Within r²SCAN+U, PrVO₃ (space group P2₁/c, No. 14) is found to have a Weiss temperature neglecting the 4f magnetic moments of -53 K.